First-principles data

Calculations on hexagonal S4TaTi [P-6m2, No. 187] with PBE+D3(BJ) yield a volume of the unit cell of 111.4 Å³ and a number of atoms in the cell of 6.
With r2SCAN+rVV10, we obtain for monoclinic Bi3LaS6 [P21/m, No. 11] a volume of the unit cell of 519.2 Å³, a number of formula units Z of 2 and a volume per atom of 25.96 Å³.
Calculations on Li4TiSnO6 [C2/m] with r2SCAN+D3(BJ)-ATM yield a volume of the unit cell of 232.5 Å³ and a number of formula units Z of 2.
Calculations on trigonal Nb2O7Tl4 [P-3m1, No. 164] with r2SCAN+rVV10 yield a volume of the unit cell of 256.4 Å³, a number of atoms in the cell of 13 and a volume per atom of 19.72 Å³.